We ran r²SCAN+rVV10 on Na3LiCd2Bi2O in Immm and found that its cell volume is 396.9 Å³ and its number of formula units Z is 2.
When SrCaPd$_2$O$_6$ in Amm2, No. 38 is calculated with SG4, the cell volume V is 232.2 Å³, the number of formula units Z is 2 and the volume per atom is 11.61 Å³.
We ran PBEsol on GdCuAl$_3$ in I4mm, No. 107 and found that its unit cell volume (Z = 2) is 180.2 Å³.
When Na$_2$AgAl$_3$O$_6$ in C2/m, No. 12 is calculated with PBE, the unit cell volume (Z = 2) is 245.3 Å³.